Computed values

Compound & Space group & Method & Result \\
\hline
YNiSe & Amm2, no. 38 & DFT (LDA) & unit-cell volume (Z = 2) 101.9 Å³ \\
SnIn₄GeS₂ & I4̄, no. 82 & DFT-PBEsol & unit cell volume (16 atoms) 463.7 Å³; volume per atom 28.98 Å³ \\
BaZn2SiGe & Imm2 & DFT (LDA) & conventional cell volume (10 atoms) 198.2 Å³ \\
Cs₂FBr & P4/mmm, no. 123 & DFT-PBE & cell volume 134.1 Å³; number of formula units Z 1; volume per atom 33.53 Å³ \\